Simulation summary

Task: estimate the DFT (r2SCAN) result for Ag2CrGaF8 (Cmmm).
Answer: cell volume (Z = 2) 338.2 Å³ and volume per atom 14.09 Å³

Task: estimate the MACE-MPA-0 (machine-learned potential) result for trigonal Ba2Al3FeO8 (barium aluminum iron oxide) (P3, #143).
Answer: unit cell volume 223.0 Å³, number of atoms in the cell 14 and volume per atom 15.93 Å³

Q: What does r2SCAN+rVV10 give for trigonal Nb2Ni3P4 (niobium nickel phosphide) (P-3m1, #164)?
A: The unit-cell volume (9 atoms) is 123.9 Å³.

Task: estimate the DFT (r2SCAN) result for orthorhombic cobalt(III) oxide hydroxide (Pmn21, #31).
Answer: cell volume V 54.48 Å³ and number of atoms in the cell 8

Q: What does PBE+D3 give for hexagonal Y-Sn compound Y5Sn3 (P63/mcm, #193)?
A: The unit cell volume (16 atoms) is 443.0 Å³.

Task: estimate the DFT (r2SCAN) result for face-centered cubic cobalt metal.
Answer: unit cell volume 43.42 Å³ and number of atoms in the cell 4

Q: What does r2SCAN+rVV10 give for AsSe2 (C2)?
A: The unit cell volume (Z = 8) is 635.5 Å³ and the volume per atom is 26.48 Å³.

Q: What does hybrid DFT (HSE06) give for rhombohedral AlZnSbTe (R3m, #160)?
A: The volume of the conventional unit cell (hexagonal axes) is 350.3 Å³ and the number of formula units Z is 3.

Q: What does DFT (r2SCAN) give for EuRh5H2 (Cmmm)?
A: The unit cell volume (Z = 2) is 213.6 Å³.

Q: What does PET-OMat-S (machine-learned potential) give for NiAs-type chromium monoantimonide?
A: The cell volume V is 82.04 Å³ and the number of formula units Z is 2.

Q: What does DFT (r2SCAN) give for orthorhombic ZrMo2O6 (zirconium molybdenum oxide) (Pbcn, #60)?
A: The cell volume (Z = 4) is 412.9 Å³.

Task: estimate the r2SCAN+rVV10 result for Y3BiS6 (C2/m).
Answer: unit-cell volume 1041 Å³ and number of atoms in the cell 40

Q: What does DFT (r2SCAN) give for monoclinic La-Mg-Ir compound La2MgIr2 (C2/c, #15)?
A: The unit cell volume is 468.0 Å³ and the number of formula units Z is 4.

Q: What does DFT (r2SCAN) give for trigonal Nb-W-Mn compound NbWMn6 (P3m1, #156)?
A: The volume of the conventional unit cell is 336.2 Å³ and the number of atoms in the cell is 24.

Q: What does DFT (r2SCAN) give for tetragonal Y-Pd-Mn-In compound Y2PdMn3In4 (P-4m2, #115)?
A: The volume of the conventional unit cell is 222.1 Å³ and the number of atoms in the cell is 10.

Task: estimate the AM05 result for tetragonal La-Au-Al compound LaAuAl3 (I4mm, #107).
Answer: cell volume 204.6 Å³ and number of atoms in the cell 10